r2SCAN run on B2 AlSc finished: conventional cell volume = 38.30 Å³, number of atoms in the cell = 2, volume per atom = 19.15 Å³
r²SCAN+U run on NpSrKBr6 (P-31c, No. 163) finished: conventional cell volume = 718.2 Å³, number of formula units Z = 2
MACE-MPA-0 (machine-learned potential) run on Cs4Cd2Se3S (Cm) finished: unit cell volume (20 atoms) = 781.4 Å³
BEEF-vdW run on InLa2Te (Cmcm, No. 63) finished: conventional cell volume (Z = 4) = 548.6 Å³, volume per atom = 34.29 Å³
PBEsol run on GaAl2InP3Sb (P1, No. 1) finished: unit cell volume (16 atoms) = 376.1 Å³
PBEsol run on In8NAs4Sb3 (P3m1) finished: volume of the conventional unit cell (16 atoms) = 461.1 Å³, volume per atom = 28.82 Å³
PBE run on GaFeVLi2 (Cmce, No. 64) finished: unit cell volume = 644.8 Å³, number of atoms in the cell = 40, volume per atom = 16.12 Å³
MS1 run on Lu4FeZn3 (P4/mmm) finished: cell volume V (Z = 1) = 157.2 Å³, volume per atom = 19.65 Å³
PBE run on Sn2PbCaO6 (P4/mmm, No. 123) finished: cell volume V = 137.4 Å³, number of atoms in the cell = 10
r2SCAN run on Ag12Te6Se (R-3, No. 148) finished: volume of the unit cell (hexagonal axes) = 1347 Å³, number of atoms in the cell = 57, volume per atom = 23.64 Å³
r²SCAN+rVV10 run on PtZnTe2Br2 (P3m1, No. 156) finished: unit cell volume = 163.0 Å³, number of formula units Z = 1, volume per atom = 27.17 Å³
EAM (force field) run on AgNi3 (Cmmm, No. 65) finished: cell volume = 102.8 Å³, number of atoms in the cell = 8
PBEsol run on KAsCO (R3m) finished: unit cell volume (hexagonal axes) = 330.5 Å³, number of atoms in the cell = 12
PET-OMat-S+D3(BJ) (machine-learned potential) run on MgSn5O6 (P4mm, No. 99) finished: conventional cell volume = 203.9 Å³, number of formula units Z = 1
LDA run on SnGe5Si2 (R3m, No. 160) finished: cell volume (hexagonal axes) = 539.9 Å³, number of formula units Z = 3
r2SCAN run on ScPbCsF6 (P312, No. 149) finished: unit cell volume (Z = 1) = 199.7 Å³
PBEsol run on AlGaInSb3 (P3m1, No. 156) finished: conventional cell volume = 185.0 Å³, number of atoms in the cell = 6
r²SCAN+rVV10 run on Sn4TiS6 (Cc, No. 9) finished: unit cell volume = 1188 Å³, number of atoms in the cell = 44
PBE run on LiFeSSe (P3m1) finished: volume of the conventional unit cell = 74.68 Å³, number of atoms in the cell = 4, volume per atom = 18.67 Å³
r2SCAN run on ZnCd4S4Te (I-4m2, No. 119) finished: unit cell volume = 517.0 Å³, number of formula units Z = 2, volume per atom = 25.85 Å³
SCAN run on cubic CsGeBr3 (Pm-3m) finished: conventional cell volume = 170.1 Å³, number of formula units Z = 1, volume per atom = 34.01 Å³
r2SCAN run on Pd5Co (Cmmm, No. 65) finished: conventional cell volume = 174.0 Å³, number of atoms in the cell = 12, volume per atom = 14.50 Å³
PET-OMat-S (machine-learned potential) run on CoAlSe3 (Cmc2_1, No. 36) finished: conventional cell volume (Z = 4) = 377.8 Å³, volume per atom = 18.89 Å³
r2SCAN run on Ni8CrV (P4/m, No. 83) finished: conventional cell volume (Z = 1) = 106.3 Å³